{"formula": "tetragonal B2GaN2P", "sg": "I-4m2, #119", "case": "under 9 GPa", "xc": "DFT (r2SCAN)", "unit cell dimension a [Å]": 2.949, "c [Å]": 12.80, "mass per unit volume [g/cm^3]": 4.485, "mean nearest-neighbour (NN) spacing [Å]": 1.757, "minimum first-shell distance around N [Å]": 1.689, "longest N–neighbour distance in the first coordination sphere [Å]": 1.902}
{"formula": "hexagonal scandium orthoaluminate", "sg": "P6_3cm, #185", "xc": "DFT (r2SCAN)", "lattice thermal conductivity κa at 300 K from r2SCAN BTE calculations [W/(m K)]": 17.23, "κph(300 K) parallel to b from the Peierls–Boltzmann equation at the r²SCAN level [W/(m K)]": 17.23, "lattice thermal conductivity along [001] at 300 K obtained by solving the BTE with r2SCAN force constants [W/(m K)]": 18.02, "cutoff MFP giving half of the total lattice thermal conductivity at 300 K by the BTE with the r2SCAN meta-GGA [nm]": 65.8, "Tr(κL)/3 of the isotopically pure material at 300 K (BTE, r2SCAN functional) [W/(m K)]": 17.74, "r2SCAN BTE 4ph share of heat-carrying phonon scattering at T = 300 K [%]": 3.6}
{"formula": "cubic Fr2I6Re", "sg": "Fm-3m, #225", "xc": "r2SCAN+rVV10", "site-averaged Re spin moment (incl. induced contributions) [Bohr magnetons]": 3}
{"formula": "trigonal As2CaMg2", "sg": "P-3m1, #164", "xc": "DFT (r2SCAN)", "calculated band-gap energy [eV]": 1.67}
{"formula": "FeCo", "sg": "Imma", "xc": "DFT (r2SCAN)", "ε2 at 3 eV excluding the intraband (Drude) term": 19, "ε2 at 5 eV excluding the intraband (Drude) term": 5.0}
{"formula": "orthorhombic La2N3OTa", "sg": "Immm, #71", "case": "neutral V_N center (next to 2 Ta), periodic cell with 35 atoms", "xc": "DD-r2SCANH", "remark": "doubtful", "net magnetic moment of the simulation cell (spin only) [Bohr magnetons]": 0.250, "maximum local spin moment [Bohr magnetons]": 0.026}
{"formula": "TlScIn2Br6", "sg": "R-3", "xc": "r2SCAN+rVV10", "energy above the ground-state hull [meV atom⁻¹]": 39, "cohesive energy of the solid [eV atom⁻¹]": 3.31, "mass per unit volume [g/cm^3]": 4.67, "DFT+SOC formation energy [eV atom⁻¹]": -1.214}
{"formula": "Ag7Cu2", "sg": "C2/m", "case": "(100) surface, 4.3 Å film", "xc": "DFT (PBEsol)", "remark": "doubtful", "average DOS within approximately ±0.2 eV of the Fermi level [states/eV per atom]": 0.341}
{"formula": "orthorhombic Ba2NbO6Sc", "sg": "Amm2, #38", "xc": "DFT (PBEsol)", "remark": "doubtful", "reciprocal of the direction-averaged inverse hole effective mass [m₀]": 1.653}
{"formula": "tetragonal Ge5La8Pt", "sg": "I-4, #82", "xc": "DFT (r2SCAN)", "incompressibility [GPa]": 52}
{"formula": "cubic Cr4GaSe8", "sg": "F-43m, #216", "xc": "DFT (r2SCAN)", "mean Ga on-site force constant [N/m]": 137, "mean Cr on-site force constant [N/m]": 138, "mean Se on-site force constant [N/m]": 121}
{"formula": "trigonal F6FePt", "sg": "P-31c, #163", "case": "ferromagnetic (0001) planes stacked antiferromagnetically", "xc": "DFT (PBEsol)", "magnetic moment per atom [μ_B/atom]": 0.00}